Calculated properties

We ran r²SCAN on Mg₂Ga (P6₃/mmc, no. 194) and found that its volume of the conventional unit cell is 122.6 Å³ and its number of formula units Z is 2. When ScInO₃ (R32, no. 155) is calculated with GGA-PBEsol, the volume of the conventional unit cell (hexagonal axes, Z = 6) is 363.6 Å³. When TiWO5 (Pmn21) is calculated with PET-MAD-S 1.6 (machine-learned potential), the volume of the conventional unit cell (Z = 2) is 183.2 Å³ and the volume per atom is 13.09 Å³. When LaAgSbF (P4/nmm) is calculated with r²SCAN, the cell volume V (Z = 2) is 171.2 Å³ and the volume per atom is 21.40 Å³. When TaSbO₅ (I4mm, no. 107) is calculated with SevenNet-l3i5 (machine-learned potential), the cell volume V (14 atoms) is 264.6 Å³. We ran GGA-PBEsol on RuO₂ (P4₂/mnm, no. 136) and found that its volume of the unit cell (6 atoms) is 61.67 Å³. We ran r²SCAN on SiP (Fm-3m) and found that its cell volume V is 121.9 Å³ and its number of formula units Z is 4. We ran r²SCAN on CoNi (P4/nmm, no. 129) and found that its cell volume is 42.48 Å³ and its number of formula units Z is 2.